DFT results

[r2SCAN shifted to the HSE06 gap] francisite-type ErCu3O2(SeO3)2Cl: long-wavelength refractive index = 1.94, ε_inf = 3.78, index of refraction at 589 nm = 1.99, static electronic birefringence = 0.067, refractive-index anisotropy at 589 nm = 0.078, reciprocal dispersive power = 25
[r2SCAN+U+rVV10 shifted to the HSE06 gap] Cs3MnCl6 in I4/mmm: long-wavelength refractive index = 1.72, ε_inf = 2.96, index of refraction at 589 nm = 1.79, static electronic birefringence = 0.137, refractive-index anisotropy at 589 nm = 0.200, direct-transition absorption onset at α = 1 × 10⁴ cm⁻¹ = 3.10 eV
[r2SCAN shifted to the HSE06 gap] SrPu4O12 in C2/m: long-wavelength refractive index = 2.26, ε_inf = 5.11, index of refraction at 589 nm = 2.81, static electronic birefringence = 0.295, refractive-index anisotropy at 589 nm = 0.892, direct-transition absorption onset at α = 1 × 10⁴ cm⁻¹ = 2.05 eV
[r2SCAN shifted to the HSE06 gap] NaBiPd2F8 in I422: long-wavelength refractive index = 1.73, ε_inf = 3.01, index of refraction at 589 nm = 1.77, static electronic birefringence = 0.074, refractive-index anisotropy at 589 nm = 0.087, reciprocal dispersive power = 27
[r2SCAN+rVV10 shifted to the HSE06 gap] LiTl3Pa2Se6 in C2/m: long-wavelength refractive index = 2.54, ε_inf = 6.47, index of refraction at 589 nm = 2.73, static electronic birefringence = 0.120, refractive-index anisotropy at 589 nm = 0.134, direct-transition absorption onset at α = 1 × 10⁴ cm⁻¹ = 2.29 eV
[r2SCAN+rVV10 shifted to the HSE06 gap] Fr2PbI2Cl2 in I4/mmm: long-wavelength refractive index = 1.94, ε_inf = 3.77, index of refraction at 589 nm = 2.03, static electronic birefringence = 0.115, refractive-index anisotropy at 589 nm = 0.139, reciprocal dispersive power = 14
[r2SCAN shifted to the HSE06 gap] LaBi2IO8 in Cmmm: long-wavelength refractive index = 2.19, ε_inf = 4.81, index of refraction at 589 nm = 2.32, static electronic birefringence = 0.120, refractive-index anisotropy at 589 nm = 0.168, direct-transition absorption onset at α = 1 × 10⁴ cm⁻¹ = 2.64 eV
[r2SCAN+U shifted to the HSE06 gap] CoIrF6 in R-3: long-wavelength refractive index = 1.79, ε_inf = 3.19, index of refraction at 589 nm = 2.03, static electronic birefringence = 0.119, refractive-index anisotropy at 589 nm = 0.178, direct-transition absorption onset at α = 1 × 10⁴ cm⁻¹ = 2.00 eV
[r2SCAN shifted to the HSE06 gap] Li5S2Cl in P21/c: long-wavelength refractive index = 1.85, ε_inf = 3.43, index of refraction at 589 nm = 1.89, static electronic birefringence = 0.010, refractive-index anisotropy at 589 nm = 0.012, reciprocal dispersive power = 29
[r2SCAN+rVV10 shifted to the HSE06 gap] Cs2CaCdP2 in P-4m2: long-wavelength refractive index = 2.60, ε_inf = 6.73, index of refraction at 589 nm = 3.01, static electronic birefringence = 0.077, refractive-index anisotropy at 589 nm = 0.076, direct-transition absorption onset at α = 1 × 10⁴ cm⁻¹ = 1.90 eV
[r2SCAN shifted to the HSE06 gap] PuSeF in P21/m: long-wavelength refractive index = 2.26, ε_inf = 5.11, index of refraction at 589 nm = 2.54, static electronic birefringence = 0.544, refractive-index anisotropy at 589 nm = 0.901, direct-transition absorption onset at α = 1 × 10⁴ cm⁻¹ = 2.33 eV
[r2SCAN+rVV10 shifted to the HSE06 gap] C12H9Cl2N5OZn2 in C2/c: long-wavelength refractive index = 1.80, ε_inf = 3.23, index of refraction at 589 nm = 1.84, static electronic birefringence = 0.253, refractive-index anisotropy at 589 nm = 0.287, reciprocal dispersive power = 23
[r2SCAN shifted to the HSE06 gap] Na4Ga3Si3O12Cl sodalite: long-wavelength refractive index = 1.52, ε_inf = 2.30, index of refraction at 589 nm = 1.53, reciprocal dispersive power = 61, direct-transition absorption onset at α = 1 × 10⁴ cm⁻¹ = 6.54 eV, calculated absorption onset relative to the band gap = 0.52 eV
[r2SCAN+U shifted to the HSE06 gap] Ce4WO10 in I4/m: long-wavelength refractive index = 2.59, ε_inf = 6.71, index of refraction at 589 nm = 2.71, static electronic birefringence = 0.008, refractive-index anisotropy at 589 nm = 0.131, direct-transition absorption onset at α = 1 × 10⁴ cm⁻¹ = 1.53 eV
[r2SCAN shifted to the HSE06 gap] FeTeS in Pmn21: long-wavelength refractive index = 3.95, ε_inf = 15.6, index of refraction at 589 nm = 4.96, static electronic birefringence = 0.413, refractive-index anisotropy at 589 nm = 0.739, direct-transition absorption onset at α = 1 × 10⁴ cm⁻¹ = 1.50 eV
[r2SCAN+rVV10 shifted to the HSE06 gap] Ba2SnTe2F2 in P-4m2: long-wavelength refractive index = 2.62, ε_inf = 6.85, index of refraction at 589 nm = 2.98, static electronic birefringence = 0.148, refractive-index anisotropy at 589 nm = 0.260, direct-transition absorption onset at α = 1 × 10⁴ cm⁻¹ = 1.90 eV
[r2SCAN+rVV10 shifted to the HSE06 gap] C10H10Br2CdN2S2 in Fdd2: long-wavelength refractive index = 1.89, ε_inf = 3.57, index of refraction at 589 nm = 1.97, static electronic birefringence = 0.177, refractive-index anisotropy at 589 nm = 0.207, reciprocal dispersive power = 14
[r2SCAN shifted to the HSE06 gap] ZnH2P2O7 in C2/c: long-wavelength refractive index = 1.61, ε_inf = 2.61, index of refraction at 589 nm = 1.62, static electronic birefringence = 0.069, refractive-index anisotropy at 589 nm = 0.071, reciprocal dispersive power = 85
[r2SCAN shifted to the HSE06 gap] Cs3Tl(SeO4)2 in P-3m1: long-wavelength refractive index = 1.71, ε_inf = 2.93, index of refraction at 589 nm = 1.74, static electronic birefringence = 0.018, refractive-index anisotropy at 589 nm = 0.019, reciprocal dispersive power = 42
[r2SCAN+rVV10 shifted to the HSE06 gap] NpS2I2 in C2/m: long-wavelength refractive index = 2.31, ε_inf = 5.34, index of refraction at 589 nm = 2.73, static electronic birefringence = 0.181, refractive-index anisotropy at 589 nm = 0.444, direct-transition absorption onset at α = 1 × 10⁴ cm⁻¹ = 2.11 eV
[r2SCAN+U+rVV10 shifted to the HSE06 gap] Tl3Mg2MnCl9 in P-3m1: long-wavelength refractive index = 1.92, ε_inf = 3.69, index of refraction at 589 nm = 1.96, static electronic birefringence = 0.000, refractive-index anisotropy at 589 nm = 0.000, reciprocal dispersive power = 31
[r2SCAN+rVV10 shifted to the HSE06 gap] KCaP in P4/nmm: long-wavelength refractive index = 2.29, ε_inf = 5.25, index of refraction at 589 nm = 2.55, static electronic birefringence = 0.041, refractive-index anisotropy at 589 nm = 0.036, direct-transition absorption onset at α = 1 × 10⁴ cm⁻¹ = 2.75 eV
[r2SCAN shifted to the HSE06 gap] TlY(BO3)2 in R-3: long-wavelength refractive index = 1.87, ε_inf = 3.51, index of refraction at 589 nm = 1.91, static electronic birefringence = 0.094, refractive-index anisotropy at 589 nm = 0.104, reciprocal dispersive power = 32
[r2SCAN shifted to the HSE06 gap with spin–orbit coupling] Cs2TlYCl6 in P21/c: long-wavelength refractive index = 1.73, ε_inf = 3.00, index of refraction at 589 nm = 1.77, static electronic birefringence = 0.010, refractive-index anisotropy at 589 nm = 0.011, reciprocal dispersive power = 31